At the hybrid DFT (HSE06) level, tetragonal CsHBr2 in I4/mcm (+0.75% [110]/[001] shear strain) shows a me* of 0.37 m₀.

At the DFT (r2SCAN) level, tetragonal In2CuLiTe4 in I-4 shows an atomic volume of 31.7 Å3/atom.

At the Boltzmann equation in PET-MAD, on a structure that the potential relaxed and DFT didn't level, orthorhombic VTlO3 in Pbcm (temperature: 300) shows a phonon ⟨Γ/ω⟩ at room temperature (MLIP, BTE) of 21.90 %.

At the DFT (r2SCAN) level, monoclinic Sn4Sr2Te5S in C2/m shows an atomic volume of 32.9 Å3/atom.